Simulation summary

According to MACE-MPA-0 (machine-learned potential), Li2 Nb1 Os1 S6 (R-3) has a unit cell volume (hexagonal axes) of 537.2 Å³, a number of atoms in the cell of 30 and a volume per atom of 17.91 Å³.
At the DFT-r2SCAN level, Cd1 Hg1 O2 (I-42d) shows a cell volume V (16 atoms) of 272.2 Å³ and a volume per atom of 17.01 Å³.
At the r2SCAN+SOC level, BaAg2SiS3Se (P1) shows a unit-cell volume of 192.1 Å³ and a number of atoms in the cell of 8.
At the DFT-r2SCAN level, Co4 Cu1 Lu5 (P4/mmm) shows a unit-cell volume (10 atoms) of 178.6 Å³.
According to r2SCAN+U, Ni2 O8 Si2 Ti1 (Pc) has a unit cell volume of 279.0 Å³ and a number of formula units Z of 2.
According to PET-OMat-S (machine-learned potential), Ag2 S5 Sb2 Se1 (Cm) has a cell volume V of 511.3 Å³ and a number of atoms in the cell of 20.
At the DFT (LDA) level, Cd3 S1 Te2 (P63mc) shows a volume of the unit cell of 359.9 Å³ and a number of atoms in the cell of 12.
At the r2SCAN+U level, LiY5Mo2O12 (Cm) shows a volume of the unit cell (Z = 2) of 507.6 Å³.
According to r2SCANh, α-Bi2O2(SeO3) has a cell volume of 1031 Å³ and a number of atoms in the cell of 64.
According to PBE+U, Cu3 Mn4 O12 Y1 (Im-3) has a unit cell volume (40 atoms) of 408.0 Å³ and a volume per atom of 10.20 Å³.
At the DFT-PBEsol level, Al2 Ga4 P5 Sb1 (P3m1) shows a volume of the unit cell of 258.3 Å³ and a number of atoms in the cell of 12.
According to r2SCAN+D3(BJ), In1 Mg2 N1 (P63/mmc) has a unit-cell volume of 133.0 Å³, a number of atoms in the cell of 8 and a volume per atom of 16.63 Å³.